formula; symmetry; functional; magnetization M [μ_B/atom]
Ag2Se; P212121; r2SCAN+D4; 0.0
SbClF8; P-1; r2SCAN+rVV10; 0.0
InOI; Pca21; vdW-DF3-opt2; 0.0
Mn2Fe3VO8; Cm; r2SCAN+U; 0.2
Ti3N4; P6_3/m; r2SCAN; 0.0
Ra2BaTiS5; Fmmm; r2SCAN+rVV10; 0.0
ordered K0.5Na0.5N3; Cmme; r2SCAN; 0.0
Ba2TiReO6; Fm-3m; r2SCAN; 0.0